{"compound": "tetragonal CuFSrTe", "space_group": "P4/nmm", "method": "r2SCAN+rVV10", "volume [Å³ per atom]": 20.3}
{"compound": "orthorhombic BiNi2O6Sc", "space_group": "Pmc21", "method": "r2SCAN+U", "volume [Å³ per atom]": 10.6}
{"compound": "rhombohedral BiBr12La7", "space_group": "R-3m", "method": "r2SCAN+rVV10", "volume [Å³ per atom]": 30.1}
{"compound": "tetragonal Co2Hf2InIr2Si", "space_group": "P-4m2", "method": "DFT-PBEsol", "volume [Å³ per atom]": 15.1}